Ga2SiSe [I-42d], Si antisite on the Ga site by HSE => (+/0) CTL above the VBM 1.62 eV, (+/0) CTL below the CBM 0.13 eV, (0/-) CTL above the VBM 1.73 eV, (0/-) CTL below the CBM 0.03 eV
GaAl2N3 [Cc], Fe at the Ga position by HSE => (+/0) CTL above the VBM 0.29 eV, (+/0) CTL below the CBM 4.28 eV, (0/-) CTL above the VBM 3.19 eV, (0/-) CTL below the CBM 1.37 eV
Ta2O3(TeO3)2 [P2_1/c], vanadium at the Ta position, Wyckoff position 4e at (0.37, 0.0, 0.6) by HSE => (-/2-) CTL above the VBM 3.07 eV, (-/2-) CTL below the CBM 1.61 eV, (2-/4-) CTL above the VBM 4.49 eV, (2-/4-) CTL below the CBM 0.18 eV
Wadsley–Roth Nb9VO25, O vacancy, Wyckoff position 8g (0.18, 0.78, 0.01) by HSE (remark: further charges may be stable; By its imaginary polar vibration the perfect crystal would distort at 0 K, and these numbers are for the undistorted form) => (2+/+) CTL above the VBM 3.51 eV, (2+/+) CTL below the CBM 0.00 eV, (+/0) CTL above the VBM 3.51 eV, (+/0) CTL below the CBM 0.00 eV
Ca2MgWO6 [P2_1/c], Nb at the W position by HSE => (+/-) CTL above the VBM 1.11 eV, (+/-) CTL below the CBM 3.74 eV
InGaZnO4 [P2/m], interstitial F, an ordered alloy by HSE (remark: F_i can rearrange into a lower defect) => (0/-) CTL above the VBM 0.90 eV, (0/-) CTL below the CBM 2.08 eV
AgIn2SbTe2 [Cmc2_1], C at the Sb position by HSE => (0/-) CTL above the VBM 0.17 eV, (0/-) CTL below the CBM 0.30 eV
MgCd3S4 [P-43m], Li on Mg's site by r2SCAN+rVV10 with HSE06 band edges => (+/0) CTL above the VBM 0.33 eV, (+/0) CTL below the CBM 2.36 eV, (0/-) CTL above the VBM 0.50 eV, (0/-) CTL below the CBM 2.20 eV